SevenNet-l3i5 (machine-learned potential) predicts that zincblende beryllium selenide has a cell volume of 139.2 Å³ and a number of atoms in the cell of 8.

rigid-ion Morse (force field) gives thortveitite-type scandium pyrogermanate a volume of the conventional unit cell (Z = 2) of 276.9 Å³.

r²SCAN+rVV10 predicts that CsKO (F$\bar{4}$3m, no. 216) has a cell volume V (12 atoms) of 305.4 Å³.

GGA-PBEsol gives CsCl-type ruthenium aluminide a unit cell volume of 26.36 Å³, a number of formula units Z of 1 and a volume per atom of 13.18 Å³.

PET-OMAD-S (machine-learned potential) gives AgAlHfSe$_4$ (I$\bar{4}$, no. 82) a unit cell volume of 373.7 Å³ and a number of formula units Z of 2.

r²SCAN gives Ba$_2$SnTiO$_6$ (P4/mmm, no. 123) a volume of the unit cell (10 atoms) of 134.7 Å³.

MACE-MPA-0 (machine-learned potential) gives In2GaAlP4 (R3m) a unit cell volume (hexagonal axes) of 569.1 Å³ and a number of formula units Z of 3.

HISS predicts that Fr$_4$Na$_4$Te$_3$Se (I4mm, no. 107) has a unit-cell volume of 958.0 Å³, a number of formula units Z of 2 and a volume per atom of 39.92 Å³.